First-principles data

DFT-r2SCAN predicts that ZnGeAsP (Cc) (at a temperature of 600 K) has a median free path (heat carriers) of 110 nm, a median speed (heat carriers) of 2.8 km/s and a median lifetime (heat carriers) of 35 ps.
r2SCAN+U gives Li4CrSbO6 (C2) a largest atomic moment of 2.44 μB, a magnetisation of 0.00 T and a lead of parallel spins over the best other order of -4 meV per magnetic atom.
DFT-r2SCAN predicts that NaN3 (I4/mcm) has a share of the positive part of the expansion at 300 K that modes with a negative Grüneisen parameter cancel, by r2SCAN of 0.00 % and a product of Young's modulus and the square of r2SCAN's mean linear expansion at 300 K of 126.6 J/(m³ K²).
DD-RSH-CAM with spin-orbit coupling predicts that Mg4CdSe5 (Cmc2_1) has a calculated band gap of 3.9 eV.
DFT-r2SCAN predicts that YPd2Sn (P2_1/m) has an absorption of a small sphere in water (400 to 700 nm) of 24 μm²/μm³ and an absorption of a small sphere in water (700 to 1350 nm) of 6.3 μm²/μm³.
r2SCAN+rVV10 gives AgSn4Te5 (I4/mmm) an elastic constant (C11) of 80.9 GPa, an elastic constant (C12) of 51.0 GPa, an elastic constant (C13) of 19.2 GPa, an elastic constant (C33) of 104 GPa, an elastic constant (C44) of 11.6 GPa and an elastic constant (C66) of 50.7 GPa.
DFT-PBEsol gives HfGeO4 (Pc) a density of 8.426 g/cm³, a mean distance to the nearest neighbour of 1.868 Å, a lattice constant a of 4.835 Å, a lattice constant b of 4.899 Å, a lattice constant c of 5.277 Å and a β of the conventional cell of 96.33 °.
TASK predicts that BaLa4(101) (I4/mmm) (3.7 Å thick film) has a density of states within about 0.2 eV of the Fermi level of 1.319 states/eV per atom.
a dielectric-dependent hybrid+SOC gives the junction between SrZrO3 and KNbO3, pseudomorphic on SrZrO3(001) a hole barrier from the first layer into the second of -0.808 eV, a calculated first layer's gap of 5.93 eV and a calculated second layer's gap of 2.67 eV.
r2SCAN shifted to the HSE06 gap predicts that Pb2SiO4 (P-1) has a refractive index at 589 nm (at 47° from b) of 2.14, a refractive index at 589 nm (at 53° from a) of 2.17 and a refractive index at 589 nm (at 41° from c) of 2.18.
r2SCAN+rVV10 predicts that K2PaBr6 (P21/c) has an electron mass (along b) of 17 m_e and an electron mass (at 17° from the normal to the ab plane) of 24 m_e.
r2SCAN+rVV10 predicts that YCuZnAs2 (P3m1) has a net moment of 0.0 μB/atom.